Computed values

We ran r2SCAN on HfZr6Ti (Amm2) and found that its nearest neighbours (Zr–Ti) is 3.12 Å, its nearest neighbours (Hf–Zr) is 3.13 Å and its nearest neighbours (Zr–Zr) is 3.14 Å.